Calculated properties

Task: estimate the r2SCAN+rVV10 result for HfH2Te (R3m, #160).
Answer: total spin moment 0.00 μB per formula unit

Q: What does DFT-PBE give for half-Heusler BiPdDy (remark: not the ground state)?
A: The total magnetic moment is 4.78 μB per formula unit.

Task: estimate the r2SCAN+rVV10 result for RuCsS2 (C2/m, #12).
Answer: magnetic moment per formula unit 0.00 μB

Task: estimate the DFT-r2SCAN result for GeTcO4 (P21/c, #14).
Answer: net moment per formula unit 0.00 μB

Q: What does DFT-r2SCAN give for ScCu2P2 (P-3m1)?
A: The magnetic moment is 0.00 μB/formula unit.

Task: estimate the r2SCAN+U result for Cu3ZnNi4O12 (Im-3).
Answer: magnetic moment 3.0 μB/formula unit

Q: What does DFT-HSE06 give for SnMoSe4 (Imm2, #44) (remark: another spin order may be lower)?
A: The net moment m per formula unit is 1.50 Bohr magnetons.

Q: What does DFT-r2SCAN give for GaFe4Hf5 (P4/mmm, #123) (remark: another spin order may be lower)?
A: The net moment is 1.77 μB/formula unit.

Task: estimate the HSEsol result for Sc7LaAg8Cs16Br48 (Fm-3m, #225).
Answer: total magnetic moment 0.00 μB per formula unit

Task: estimate the DFT-r2SCAN result for Rh2KP2 (I4/mmm, #139).
Answer: magnetic moment per formula unit 0.00 μB

Q: What does DFT-PBEsol give for LaVO3 (Pnma) (remark: other calculations of this phase find no net moment)?
A: The total spin moment is 2.00 μB per formula unit.

Q: What does DFT-r2SCAN give for CuPd6Te (C2/m, #12)?
A: The magnetic moment per formula unit is 0.00 μB.

Task: estimate the DFT-r2SCAN result for Mo6RuGa (Pm-3).
Answer: magnetic moment 1.03 μB/formula unit

Q: What does r2SCAN+D3 give for GdAl2 (Fd-3m)?
A: The total magnetic moment is 7.57 μB per formula unit.

Task: estimate the rev-vdW-DF2 result for PtMnSb (P42/mmc, #131) (remark: another spin order may be lower).
Answer: net moment per formula unit 4.35 μB

Task: estimate the r2SCAN+rVV10 result for V3Te4Se2 (C2/m, #12) (remark: the magnetic order is undecided).
Answer: magnetic moment per formula unit 4.56 μB